Calculated properties

Compound & Space group & Case & Functional & Largest Sb–ligand distance in the first coordination shell [angstrom] \\
\hline
gold indium antimonide (Au6InSb) & Pmm2, no. 25 & -1.5% uniaxial strain along [100] & r2SCAN meta-GGA & 3.075 \\